First-principles data

r2SCAN+rVV10 gives BaAgCdCl6 (C2) a me* along b of 6.9 m₀ and an electron effective mass m* parallel to the reciprocal axis a* of 18 m₀.

r2SCAN gives Ca(HSeO3)2·H2O (P-1) an electron effective mass me* at 22° to [11−1] of 1.2 m₀, an electron effective mass me* at 14° to [011] of 1.4 m₀ and an electron effective mass me* at 13° to [1−11] of 5.4 m₀.